At the G0W0@r2SCAN level, Ti3SiN (space group Cmcm, no. 63) (start: r²SCAN) shows a lifetime of electrons at 2 eV by G0W0 of 5.5 fs, an inelastic mean free path of electrons at 2 eV by G0W0 of 1.2 nm, a lifetime of holes at 2 eV by G0W0 of 5.5 fs, an inelastic mean free path of holes at 2 eV by G0W0 of 1.4 nm and an inelastic mean free path of electrons at 5 eV by G0W0 of 0.3 nm.